Calculated properties

A two-dimensional (2D) nanosheet of ordered MoS₀.₅SeTe₀.₅ in Cm (4-layer stack) was studied in r²SCAN+D3(BJ), where its cleavage energy equals 0.48 J/m^2.

Within r²SCAN+D3(BJ), a two-dimensional (2D) nanosheet of LaTe₂S in Cmcm (1L) (remark: doubtful) is found to have a cleavage energy of 0.52 J/m^2.

Within r²SCAN+D3(BJ)-ATM, a two-dimensional (2D) nanosheet of HfTaSe₂Te₂ in C2/m (2-layer stack) is found to have a cleavage energy of 0.32 J/m^2.

A two-dimensional (2D) nanosheet of Li₂PtBr₆ in P3̄1m (3-layer stack) was studied in MACE-MPA-0+D3(BJ) (machine-learned potential), where its cleavage energy equals 0.19 J/m^2.

A sheet of MnS2 in P63mc (2 layers) was studied in r²SCAN+rVV10, where its cleavage energy equals 0.34 J/m^2.

A two-dimensional (2D) nanosheet of ScBiSb₂Se₆ in Cm (2-layer stack) was studied in MACE-MPA-0+D3(BJ) (machine-learned potential), where its cleavage energy equals 0.42 J/m^2.

Within rVV10, a two-dimensional (2D) nanosheet of V₂CS₂ in P3̄m1 (1L) is found to have a cleavage energy of 0.49 J/m^2.

Within rVV10, a two-dimensional (2D) nanosheet of NbW₂Mo₂S₁₀ in Cm (2-layer stack) is found to have a cleavage energy of 0.51 J/m^2.

Within PET-MAD-S 1.6+D3(BJ) (machine-learned potential), a two-dimensional (2D) nanosheet of H₄Al₂Si₂O₉ in P1 (2-layer stack) is found to have a cleavage energy of 0.70 J/m^2.

A sheet of PtInF6 in C2/m (1 layer) was studied in rVV10, where its cleavage energy equals 0.29 J/m^2.

A two-dimensional (2D) nanosheet of TaWMoSe₆ in Cm (2-layer stack) was studied in rVV10, where its cleavage energy equals 0.52 J/m^2.

Within r²SCAN+D3(BJ), a two-dimensional (2D) nanosheet of ordered Sb₂Se₁.₅Te₁.₅ in Cm (1L) is found to have a cleavage energy of 0.32 J/m^2.